compound & space group & theory & result \\
\hline
BaPd$_{4}$Si$_{4}$ & I4/m, No. 87 & r2SCAN & ⟨q$_{Bader}$⟩(Ba) 1.35 e; ⟨q$_{Bader}$⟩(Pd) -0.89 e; ⟨q$_{Bader}$⟩(Si) 0.56 e \\
GeV$_{4}$Se$_{8}$ & I$\bar{4}$m2, No. 119 & r2SCAN & ⟨q$_{Bader}$⟩(Ge) 0.92 e; ⟨q$_{Bader}$⟩(V) 1.36 e; ⟨q$_{Bader}$⟩(Se) -0.79 e \\
Ti$_{4}$MoRh$_{3}$ & I4/mmm, No. 139 & r2SCAN & ⟨q$_{Bader}$⟩(Ti) 1.38 e; ⟨q$_{Bader}$⟩(Mo) -0.88 e; ⟨q$_{Bader}$⟩(Rh) -1.55 e \\
C$_{19}$H$_{15}$FO$_{2}$ & P$\bar{1}$, No. 2 & r2SCAN+rVV10 & ⟨q$_{Bader}$⟩(C) 0.09 e; ⟨q$_{Bader}$⟩(H) 0.09 e; ⟨q$_{Bader}$⟩(O) -1.24 e; ⟨q$_{Bader}$⟩(F) -0.69 e \\
YZrFe4Si4 & P4/mmm & r2SCAN & ⟨q$_{Bader}$⟩(Y) 1.63 e; ⟨q$_{Bader}$⟩(Zr) 1.62 e; ⟨q$_{Bader}$⟩(Fe) 0.04 e; ⟨q$_{Bader}$⟩(Si) -0.86 e \\
Ba2Ag4InGe3 & P-4m2 & r2SCAN & ⟨q$_{Bader}$⟩(Ba) 1.28 e; ⟨q$_{Bader}$⟩(Ag) -0.39 e; ⟨q$_{Bader}$⟩(In) 0.19 e; ⟨q$_{Bader}$⟩(Ge) -0.39 e \\
C16H12N2S4 & P-1 & r2SCAN+rVV10 & ⟨q$_{Bader}$⟩(C) 0.06 e; ⟨q$_{Bader}$⟩(H) 0.07 e; ⟨q$_{Bader}$⟩(N) -1.29 e; ⟨q$_{Bader}$⟩(S) 0.19 e \\
Hf2Zr3Cu3 & Immm & r2SCAN & ⟨q$_{Bader}$⟩(Hf) 0.17 e; ⟨q$_{Bader}$⟩(Zr) 1.18 e; ⟨q$_{Bader}$⟩(Cu) -1.29 e \\
Ca$_{2}$Y$_{2}$In$_{3}$ & R$\bar{3}$m, No. 166 & r2SCAN & ⟨q$_{Bader}$⟩(Ca) 1.29 e; ⟨q$_{Bader}$⟩(Y) 1.44 e; ⟨q$_{Bader}$⟩(In) -1.82 e \\
Cu$_{4}$AuBi & F$\bar{4}$3m, No. 216 & r2SCAN & ⟨q$_{Bader}$⟩(Cu) 0.00 e; ⟨q$_{Bader}$⟩(Au) -0.45 e; ⟨q$_{Bader}$⟩(Bi) 0.47 e \\
La$_{4}$AsTe$_{2}$S & P2/m, No. 10 & r2SCAN+rVV10 & ⟨q$_{Bader}$⟩(La) 1.55 e; ⟨q$_{Bader}$⟩(As) -1.86 e; ⟨q$_{Bader}$⟩(Te) -1.36 e; ⟨q$_{Bader}$⟩(S) -1.60 e \\
Na2LiCe3S6 & C2/m & r2SCAN & ⟨q$_{Bader}$⟩(Na) 0.86 e; ⟨q$_{Bader}$⟩(Li) 0.92 e; ⟨q$_{Bader}$⟩(Ce) 1.87 e; ⟨q$_{Bader}$⟩(S) -1.38 e \\
Zr$_{3}$NiRhPdAl$_{3}$ & P$\bar{6}$, No. 174 & r2SCAN & ⟨q$_{Bader}$⟩(Zr) 1.57 e; ⟨q$_{Bader}$⟩(Ni) -2.95 e; ⟨q$_{Bader}$⟩(Rh) -2.47 e; ⟨q$_{Bader}$⟩(Pd) -2.21 e; ⟨q$_{Bader}$⟩(Al) 0.97 e \\
Fe2Pt3Ag & P4/mmm & r2SCAN & ⟨q$_{Bader}$⟩(Fe) 0.84 e; ⟨q$_{Bader}$⟩(Pt) -0.63 e; ⟨q$_{Bader}$⟩(Ag) 0.20 e \\
Cs$_{3}$RuO$_{3}$ & Cmcm, No. 63 & r2SCAN+rVV10 & ⟨q$_{Bader}$⟩(Cs) 0.80 e; ⟨q$_{Bader}$⟩(Ru) 1.01 e; ⟨q$_{Bader}$⟩(O) -1.13 e \\
C$_{10}$H$_{10}$Cl$_{2}$Cr$_{2}$N$_{2}$O$_{6}$ & P2$_{1}$/c, No. 14 & r2SCAN+rVV10 & ⟨q$_{Bader}$⟩(N) -1.35 e; ⟨q$_{Bader}$⟩(H) 0.23 e; ⟨q$_{Bader}$⟩(Cr) 2.09 e; ⟨q$_{Bader}$⟩(C) 0.22 e; ⟨q$_{Bader}$⟩(O) -0.81 e; ⟨q$_{Bader}$⟩(Cl) -0.54 e \\